CaCuSi3Sr in Fmmm | r2SCAN | energy above the convex hull: 4 meV/atom | atomization energy per atom: 4.18 eV per atom | electronic density of states at the Fermi level N(EF): 0.14 per eV per atom | band-structure Sommerfeld coefficient γ_band: 1.92 mJ/(mol K²) | mass density: 3.56 g/cm3
Nb4InC2N in P-6m2 | r2SCAN | energy above the convex hull: 40 meV/atom | atomization energy per atom: 6.76 eV per atom | electronic density of states at the Fermi level N(EF): 0.38 per eV per atom | band-structure Sommerfeld coefficient γ_band: 7.20 mJ/(mol K²) | mass density: 8.04 g/cm3
Ir3MnV2 in Cmmm | r2SCAN | energy above the convex hull: 11 meV/atom | atomization energy per atom: 6.21 eV per atom | electronic density of states at the Fermi level N(EF): 0.58 per eV per atom | band-structure Sommerfeld coefficient γ_band: 8.28 mJ/(mol K²) | mass density: 14.81 g/cm3 | ΔHf (incl. SOC): -0.548 eV per atom
Ag2RuY3 in P4/mmm | r2SCAN | energy above the convex hull: 10 meV/atom | atomization energy per atom: 4.43 eV per atom | electronic density of states at the Fermi level N(EF): 0.62 per eV per atom | band-structure Sommerfeld coefficient γ_band: 8.82 mJ/(mol K²) | mass density: 7.24 g/cm3
AsS2SeSn4 in P2/m | r2SCAN+rVV10 | energy above the convex hull: 90 meV/atom | atomization energy per atom: 3.54 eV per atom | electronic density of states at the Fermi level N(EF): 0.31 per eV per atom | band-structure Sommerfeld coefficient γ_band: 5.84 mJ/(mol K²) | mass density: 5.89 g/cm3 | ΔHf (incl. SOC): -0.305 eV per atom
Pd6PtAu in C2/m | r2SCAN | energy above the convex hull: 8 meV/atom | atomization energy per atom: 4.25 eV per atom | electronic density of states at the Fermi level N(EF): 1.25 per eV per atom | band-structure Sommerfeld coefficient γ_band: 23.52 mJ/(mol K²) | mass density: 13.98 g/cm3 | ΔHf (incl. SOC): -0.042 eV per atom
Al3Ge4Pr2 in Cmce | r2SCAN | energy above the convex hull: 58 meV/atom | electronic density of states at the Fermi level N(EF): 0.24 per eV per atom | band-structure Sommerfeld coefficient γ_band: 5.04 mJ/(mol K²) | mass density: 5.90 g/cm3
LaNi2Sr in Amm2 | r2SCAN | energy above the convex hull: 115 meV/atom | atomization energy per atom: 3.85 eV per atom | electronic density of states at the Fermi level N(EF): 0.87 per eV per atom | band-structure Sommerfeld coefficient γ_band: 8.20 mJ/(mol K²) | mass density: 5.68 g/cm3
Cu3Rh4Sb in I4/mmm | r2SCAN | energy above the convex hull: 39 meV/atom | atomization energy per atom: 4.62 eV per atom | electronic density of states at the Fermi level N(EF): 1.06 per eV per atom | band-structure Sommerfeld coefficient γ_band: 20.00 mJ/(mol K²) | mass density: 11.01 g/cm3 | ΔHf (incl. SOC): -0.116 eV per atom
BaGeNi2 in Pmmn | r2SCAN | energy above the convex hull: 19 meV/atom | atomization energy per atom: 4.20 eV per atom | electronic density of states at the Fermi level N(EF): 0.48 per eV per atom | band-structure Sommerfeld coefficient γ_band: 4.48 mJ/(mol K²) | mass density: 6.64 g/cm3
Ca4GaPd in C2/c | r2SCAN | energy above the convex hull: 49 meV/atom | atomization energy per atom: 2.98 eV per atom | electronic density of states at the Fermi level N(EF): 0.60 per eV per atom | band-structure Sommerfeld coefficient γ_band: 8.46 mJ/(mol K²) | mass density: 3.11 g/cm3
GeNTi2 in P63/mmc | r2SCAN | energy above the convex hull: 24 meV/atom | atomization energy per atom: 5.81 eV per atom | electronic density of states at the Fermi level N(EF): 0.50 per eV per atom | band-structure Sommerfeld coefficient γ_band: 4.68 mJ/(mol K²) | mass density: 5.94 g/cm3
BiGaPt6 in P4/mmm | r2SCAN | energy above the convex hull: 72 meV/atom | atomization energy per atom: 5.14 eV per atom | electronic density of states at the Fermi level N(EF): 0.48 per eV per atom | band-structure Sommerfeld coefficient γ_band: 9.12 mJ/(mol K²) | mass density: 18.47 g/cm3 | ΔHf (incl. SOC): -0.167 eV per atom
FeGaMo2N in P4/mmm | r2SCAN | energy above the convex hull: 171 meV/atom | atomization energy per atom: 4.87 eV per atom | electronic density of states at the Fermi level N(EF): 0.49 per eV per atom | band-structure Sommerfeld coefficient γ_band: 5.85 mJ/(mol K²) | mass density: 8.67 g/cm3
Ca2Ge3Li in Pnnm | r2SCAN | energy above the convex hull: 0.0 meV/atom | atomization energy per atom: 3.55 eV per atom | electronic density of states at the Fermi level N(EF): 0.17 per eV per atom | band-structure Sommerfeld coefficient γ_band: 2.34 mJ/(mol K²) | mass density: 3.78 g/cm3
GeTi2Zn5 in Pbam | r2SCAN | energy above the convex hull: 0.0 meV/atom | atomization energy per atom: 2.91 eV per atom | electronic density of states at the Fermi level N(EF): 0.38 per eV per atom | band-structure Sommerfeld coefficient γ_band: 7.28 mJ/(mol K²) | mass density: 7.05 g/cm3
K3NpSe6Sn2 in C2/m | r2SCAN+rVV10 | energy above the convex hull: 26 meV/atom | atomization energy per atom: 3.75 eV per atom | electronic density of states at the Fermi level N(EF): 0.32 per eV per atom | band-structure Sommerfeld coefficient γ_band: 8.9 mJ/(mol K²) | mass density: 5.03 g/cm3 | ΔHf (incl. SOC): -1.175 eV per atom
Ac3Bi2Te in Immm | r2SCAN+rVV10 | energy above the convex hull: 0.0 meV/atom | atomization energy per atom: 4.67 eV per atom | electronic density of states at the Fermi level N(EF): 0.33 per eV per atom | band-structure Sommerfeld coefficient γ_band: 4.68 mJ/(mol K²) | mass density: 8.63 g/cm3 | ΔHf (incl. SOC): -1.465 eV per atom
Au6Ba8Sr in R-3 | r2SCAN+rVV10 | energy above the convex hull: 53 meV/atom | atomization energy per atom: 3.42 eV per atom | electronic density of states at the Fermi level N(EF): 0.56 per eV per atom | band-structure Sommerfeld coefficient γ_band: 19.8 mJ/(mol K²) | mass density: 6.17 g/cm3 | ΔHf (incl. SOC): -0.571 eV per atom
Ni2Pd in I4/mmm | r2SCAN | energy above the convex hull: 47 meV/atom | atomization energy per atom: 4.43 eV per atom | electronic density of states at the Fermi level N(EF): 1.00 per eV per atom | band-structure Sommerfeld coefficient γ_band: 7.05 mJ/(mol K²) | mass density: 10.22 g/cm3
Al4Rh2Sc5 in Pbam | r2SCAN | energy above the convex hull: 31 meV/atom | atomization energy per atom: 4.85 eV per atom | electronic density of states at the Fermi level N(EF): 0.48 per eV per atom | band-structure Sommerfeld coefficient γ_band: 12.4 mJ/(mol K²) | mass density: 4.38 g/cm3
SrMn6As4 in P-6m2 | r2SCAN | energy above the convex hull: 120 meV/atom | atomization energy per atom: 3.47 eV per atom | electronic density of states at the Fermi level N(EF): 0.10 per eV per atom | band-structure Sommerfeld coefficient γ_band: 2.6 mJ/(mol K²) | mass density: 6.05 g/cm3
MgMn4S8 in R-3m | r2SCAN | energy above the convex hull: 35 meV/atom | atomization energy per atom: 3.88 eV per atom | electronic density of states at the Fermi level N(EF): 0.08 per eV per atom | band-structure Sommerfeld coefficient γ_band: 2.5 mJ/(mol K²) | mass density: 3.32 g/cm3
IrSiZr in P-62m | r2SCAN | energy above the convex hull: 36 meV/atom | atomization energy per atom: 6.99 eV per atom | electronic density of states at the Fermi level N(EF): 0.46 per eV per atom | band-structure Sommerfeld coefficient γ_band: 3.24 mJ/(mol K²) | mass density: 10.8 g/cm3 | ΔHf (incl. SOC): -1.158 eV per atom